Simulation summary

Bi2Se2S (Pnma) | r2SCAN with the gap of HSE06, with independent particles | optical constant k of the film at 365 nm: 2.95 | optical constant n of the film at a wavelength of 365 nm: 4.25
ThHg₂ (P6₃/mmc) | r2SCAN, with independent particles | optical constant k of the film at 365 nm: 2.48 | optical constant n of the film at a wavelength of 365 nm: 2.28